* Cu<sub>2</sub>HgGeTe<sub>2</sub>Se<sub>2</sub> in C2, no. 5: r2SCAN+rVV10 volume of the unit cell (Z = 2) 406.9 Å³
* Ra<sub>2</sub>AgBi in Fm-3m, no. 225: r²SCAN unit cell volume 646.6 Å³, number of atoms in the cell 16
* Pd3Cd in Pm-3m: r²SCAN cell volume (Z = 1) 63.80 Å³, volume per atom 15.95 Å³
* MnCoFe<sub>6</sub>Pd<sub>2</sub>Ni<sub>2</sub> in Pm, no. 6: MACE-MPA-0 (machine-learned potential) unit cell volume (12 atoms) 149.1 Å³
* MgSc<sub>2</sub>B<sub>6</sub> in P6/mmm, no. 191: r2SCAN+SOC conventional cell volume 89.00 Å³, number of atoms in the cell 9
* Pb2AlTaO6 in Fm-3m: SevenNet-0+D3(BJ) (machine-learned potential) unit cell volume 487.4 Å³, number of formula units Z 4
* BaLaNO in R3m: r²SCAN unit cell volume (hexagonal axes, Z = 3) 239.4 Å³, volume per atom 19.95 Å³
* Dy<sub>2</sub>ReOsB<sub>4</sub> in Pmn2<sub>1</sub>, no. 31: GGA-PBE conventional cell volume 201.6 Å³, number of atoms in the cell 16
* SrVO2(SeO3)F in Pbca: r²SCAN unit cell volume (Z = 8) 1015 Å³, volume per atom 14.10 Å³
* CoMg<sub>4</sub>Zn<sub>4</sub> in P-6, no. 174: r²SCAN volume of the unit cell (9 atoms) 146.9 Å³, volume per atom 16.32 Å³
* CaCd<sub>2</sub>Zn<sub>2</sub>S<sub>5</sub> in R3m, no. 160: GGA-PBEsol volume of the conventional unit cell (hexagonal axes) 700.3 Å³, number of atoms in the cell 30
* y-Y<sub>2</sub>Si<sub>2</sub>O<sub>7</sub>: GGA-PBEsol unit cell volume (Z = 2) 280.1 Å³